Calculated properties

ScY2Te3 (space group Immm) by r²SCAN+rVV10 → ε2 at 0.5 eV excluding the intraband (Drude) term 32, ε2 at 0.75 eV excluding the intraband (Drude) term 7.7, ε2 at 1 eV excluding the intraband (Drude) term 4.6, ε2 at 1.25 eV excluding the intraband (Drude) term 4.1, ε2 at 1.5 eV excluding the intraband (Drude) term 4.4, ε2 at 2 eV excluding the intraband (Drude) term 2.4